Computed values

DFT-PBEsol run on tetragonal Ag₃TiAl₄ (space group P4/mmm) finished: conventional cell volume (Z = 1) = 127.9 Å³
DFT-r2SCAN run on tetragonal LiRh₂Si₂ (space group I4/mmm) finished: unit-cell volume (10 atoms) = 154.5 Å³
r²SCAN+D4 run on W26S53 (space group P1) finished: unit-cell volume (Z = 1) = 1509 Å³, volume per atom = 19.10 Å³
DFT-r2SCAN run on monoclinic OsAs₄ (space group C2/m) finished: volume of the unit cell = 196.5 Å³, number of atoms in the cell = 10